compound	symmetry	functional	remark	net magnetic moment [μB per formula unit]
orthorhombic ClCuSe	Cmce	r²SCAN+rVV10	-	0.00
Co2AgCu	P-6m2	SCAN	another spin order may be lower	3.63